Computed values

With DFT (r2SCAN), we obtain for In4P4TeZn(0001) surface (R3m) an E_surf of 0.09 J/m².
With DFT (r2SCAN), we obtain for La2N5TiV(100) surface (Cmc21) (outermost layer La2N5TiV, subsurface La2N5TiV) an E_surf of 1.58 J/m².